Computed values

compound & space group & system & method & remark & result \\
\hline
orthorhombic Ta$_2$CuO$_6$ & Pmmm & - & r2SCAN+U & - & average volume per atom 11.8 Å³ per atom \\
CuAgAl2S3Te & Pm & - & GGA-PBEsol & - & formation energy -0.56 eV atom⁻¹ \\
Fe$_2$LiKP$_2$ & P4mm & - & r²SCAN & - & Curie–Weiss temperature -1300 K \\
Cu$_2$Rb$_2$STe & Amm2 & $\mathrm{Sb_{S}}$ center, substituted fraction x = 1/6 & DD-r2SCANH & - & calculated E$_{LUMO}$ − E$_{HOMO}$ 2.027 eV; total spin magnetic moment of the cell 1 μB; highest spin magnetic moment among all atomic sites 0.463 μB \\
Y$_2$Se$_3$ & C2/m & - & PET-OMat-S (machine-learned potential) & - & lowest optical-branch frequency at the BZ center (negative for an imaginary mode) 71.93 cm⁻¹ \\
SrCaZnSbAs & Cmc21 & holes & HSE06 + SOC & - & peak relaxation-time-normalized power factor at 300 K with S at least 100 μV K⁻¹ in absolute value 2.6 ×10¹⁰ W/(m K² s) \\
MoGaF$_6$ & R-3 & - & r2SCAN+U & - & 4s-projected electron count per Ga site in the occupied bands 0.4; occupied Ga 4s band center relative to the valence band maximum -7.88 eV; 4p-projected electron count per Ga site in the occupied bands 0.5; occupied Ga 4p band center relative to the valence band maximum -5.86 eV; 4d-projected electron count per Mo site in the occupied bands 3.8; occupied Mo 4d band center relative to the valence band maximum -2.19 eV \\
Sn$_3$Zn$_3$Cu$_6$Se$_4$S$_8$ & Cm & $\mathrm{H_{i}}$ center, at the chemical potential limit most favorable to the defect & r2SCAN with HSE06 band edges & - & defect formation energy ΔH$_D$,q (q = +1, E$_F$ = E$_V$) 0.98 eV; defect formation energy ΔH$_D$,q (q = 0, E$_F$ = E$_V$) 1.89 eV; defect formation energy ΔH$_D$,q (q = -1, E$_F$ = E$_V$) 2.81 eV \\
NbB3 & R-3m & - & GGA-PBEsol & - & lowest optical-branch frequency at the BZ center (negative for an imaginary mode) 225.0 cm⁻¹ \\
Sn$_3$Mg$_2$O$_8$ & P6$_3$mc & temperature: 300 K & r²SCAN & - & median MFP of heat-carrying phonons 110 nm; median group speed of heat-conducting phonon modes 3.4 km/s; median lifetime of heat-carrying phonons 27 ps \\
InPt$_{12}$Hf$_3$ & P4/mmm & - & r²SCAN & - & average QTAIM charge of Hf 2.00 e; average QTAIM charge of Pt -0.59 e; average QTAIM charge of In 1.10 e \\
GdMn2O5 & Pbam & - & r2SCAN+U & - & bulk modulus 173 GPa \\
ZnPt$_3$Y$_4$ & Pmm2 & - & r²SCAN & - & bulk resistivity times mean free path along the axis where the product is largest 44.6 ×10⁻¹⁶ Ω m² \\
MoNbTa$_2$Te$_8$ & Imm2 & - & r2SCAN+rVV10 & - & N(E$_F$) with SOC 0.40 per eV per atom \\
AlPd$_6$Ba$_2$As & R-3m & - & r²SCAN & - & ε$_2$^inter(0.5 eV) 24; ε$_2$^inter(0.75 eV) 32; ε$_2$^inter(1 eV) 33; ε$_2$^inter(1.25 eV) 28; ε$_2$^inter(1.5 eV) 22; ε$_2$^inter(2 eV) 17 \\
substitutional B on the Si site at the type-A CoSi$_2$/Si(111) interface & - & 1.95 × 10¹⁴ atoms per square centimeter & HSE & another sort of site lies lower; a nearly equal site gives another shift; the Fermi level reaches a band edge; a lone dopant may differ; an idealized interface; the same calculation in r2SCAN failed its lab check & Schottky barrier height for electrons 1.12 eV; hole barrier height 0.04 eV \\
SnCaSr$_2$Se$_4$ & P2/m & temperature: 300 K & r2SCAN+rVV10 & - & phonon thermal conductivity in the a direction inside one 100 nm grain 1.7 W/(m K); lattice thermal conductivity along the b axis within a single 100 nm grain 2.0 W/(m K); c-axis κ$_{ph}$ within one 100 nm crystallite 1.8 W/(m K) \\
ZnPdY$_2$ & P4/mmm & - & PBEsol+DMFT & - & largest paramagnetic-state d-shell local moment at long times 0.000 μB; largest unscreened (instantaneous) d-shell local moment 0.744 μB; quasi-particle mass in units of the bare band mass 1.003 \\
AuAgRh$_2$Hf$_8$ & I4/mmm & under biaxial strain of -3% in the (110) plane, other dimensions fixed & PET-MAD-S 1.6 (machine-learned potential) & without LO-TO splitting & highest Γ-point phonon frequency 181 cm⁻¹ \\
Pr$_2$O$_2$Te(103) [I4/mmm]/Mg$_2$Ge(111) [Fm-3m] heterojunction & - & - & r2SCAN+rVV10 with HSE06 band edges & 4f levels left out & valence band discontinuity ΔE$_v$ (positive if higher in Pr$_2$O$_2$Te) -1.44 eV; conduction band discontinuity ΔE$_c$ (positive if higher in Pr$_2$O$_2$Te) 0.39 eV \\
ordered Mg$_{0.2}$Zn$_{0.8}$Te & I-4 & temperature: 300 & Boltzmann equation in PET-MAD, on a structure that the potential relaxed and DFT didn't & - & average κ$_L$ at 300 K (MLIP, BTE) 19.27 W/(m K); highest principal lattice thermal conductivity at 300 K from the Peierls–Boltzmann equation with a machine-learned force field 19.52 W/(m K); phonon thermal conductivity κ$_{ph}$ in the direction where it is lowest, from the Boltzmann equation with an ML potential at 300 K 18.78 W/(m K); lattice thermal conductivity anisotropy ratio κ$_{max}$/κ$_{min}$ at 300 K (BTE, machine-learned potential) 1.04; mean phonon thermal conductivity κ$_{ph}$ at 300 K for isotopically pure material (Boltzmann transport, machine-learned force field) 19.96 W/(m K); mean frequency-normalised phonon linewidth at 300 K from MLIP-based Boltzmann transport 1.00 % \\
ZnSrSb & C2/m & - & r2SCAN+rVV10 & - & single-axis rms displacement u$_{rms}$ (Sr, 298 K) 0.109 Å; single-axis rms displacement u$_{rms}$ (Zn, 298 K) 0.117 Å; single-axis rms displacement u$_{rms}$ (Sb, 298 K) 0.100 Å \\
BiLiNa$_2$Cl$_6$ & R3 & - & r2SCAN shifted to the HSE06 gap + SOC & - & lowest photon energy with direct absorption coefficient α$_{dir}$ ≥ 1 μm⁻¹ 3.91 eV; calculated absorption onset relative to the band gap 0.12 eV; lowest photon energy with direct absorption coefficient α$_{dir}$ ≥ 10 μm⁻¹ 3.91 eV; direct optical absorption coefficient α at λ = 589 nm 0.00 per μm; theoretical maximum power conversion efficiency of a 0.5 μm thick solar cell from direct absorption 0.1 % \\
SnRh$_2$P & Pmmn & - & r²SCAN & - & volume-normalized absorption cross section of a small nanosphere in water (400–700 nm) 16 μm²/μm³; volume-normalized absorption cross section of a small nanosphere in water (700–1350 nm) 5.7 μm²/μm³ \\